compound & space group & method & result & observed \\
\hline
Rb2PoS3 & P21/c & r2SCAN+rVV10 & energy above hull 0.0 meV/atom; cohesive energy 3.07 eV/atom; density 3.85 g/cm³; formation energy with spin-orbit coupling -0.794 eV/atom & - \\
PbNiUO6 & P312 & r2SCAN+U & energy above hull 57 meV/atom; density 8.64 g/cm³ & - \\
barium metagermanate & No. 2 & r²SCAN & energy above hull 6 meV/atom; cohesive energy 5.38 eV/atom; density 5.02 g/cm³ & BaGeO3 (hexagonal): density = 4.73 g/cm³ \\
CsAuUS3 & Cmcm & r2SCAN+rVV10 & energy above hull 0.0 meV/atom; cohesive energy 4.68 eV/atom; density 6.80 g/cm³; formation energy with spin-orbit coupling -1.375 eV/atom & - \\